* tetragonal cadmium germanium arsenide (110)/tetragonal barium trisulfide (100) heterojunction, lattice match 2: r2SCAN+rVV10 with HSE06 band edges valence-band offset (CdGeAs2 minus BaS3) 0.962 eV, conduction-band offset (CdGeAs2 minus BaS3) -1.04 eV